First-principles data

r2SCAN+rVV10 gives C6H12CaO14P2 in P-1 an elastic constant (C45) of -4.5 GPa, an elastic constant (C46) of 0.5 GPa and an elastic constant (C56) of 2.2 GPa.
MACE-MPA-0 (machine-learned potential) gives lanthanum orthoantimonate in I41/a a bulk modulus of 116 GPa.